Simulation summary

Task: estimate the PBEsol result for FeNbF6 (Fm-3m, No. 225) (-1% biaxial strain parallel to (001)).
Answer: lowest optical phonon at the zone centre (negative if imaginary) -41.36 cm⁻¹

Task: estimate the r2SCAN result for Hf8Pd3Zn (P4/mmm, No. 123).
Answer: mean Bader basin volume (Hf) 17.5 Å³, mean Bader basin volume (Pd) 22.3 Å³ and mean Bader basin volume (Zn) 20.1 Å³

Q: What does PBEsol+DMFT give for Fe4IrCoGe2 (P-4m2)?
A: The largest lasting moment of a d shell in the paramagnet is 2.533 μB and the largest instantaneous moment of a d shell is 2.741 μB.

Task: estimate the HISS+SOC result for a (100) film of InBiS2 (about 12 Å thick (on the ordered crystal's own axes), with O for the outermost S).
Answer: density of states within about 0.2 eV of the Fermi level 0.172 states/eV per atom

Q: What does PBEsol+SOC give for Fe2NiZnN (P4/mmm, No. 123)?
A: The density of states within about 0.4 eV of the Fermi level is 0.804 states/eV per atom, the largest spin moment on one atom is 2.049 μB and the largest orbital moment on one atom, in size is 0.017 μB.

Q: What does r2SCAN give for the interface between ReTi and ZrO2 (remark: a learned potential made the glass; this method failed a lab check: effective work function on HfO₂)?
A: The effective work function is 3.84 eV.

Task: estimate the r2SCAN result for B2O3 (P212121).
Answer: mean Bader charge (B) 2.44 e and mean Bader charge (O) -1.63 e

Q: What does r2SCAN give for amorphous CoFeP alloy (atomic ratio Co:Fe:P = 60:29:11) (remark: a learned potential made the glass)?
A: The harmonic heat capacity (100 K) is 0.245 J/(g K), the harmonic heat capacity (150 K) is 0.330 J/(g K), the harmonic heat capacity (200 K) is 0.375 J/(g K), the harmonic heat capacity (250 K) is 0.400 J/(g K), the harmonic heat capacity (300 K) is 0.415 J/(g K) and the harmonic heat capacity (400 K) is 0.431 J/(g K).